First-principles data

* Sr3PO4N (space group #186): an estimate of Eu²⁺'s light (r2SCAN+U ΔSCF and a learned potential's force constants) estimated Stokes shift of Eu²⁺ 0.38 eV, estimated width of Eu²⁺'s emission band at 300 K 253 meV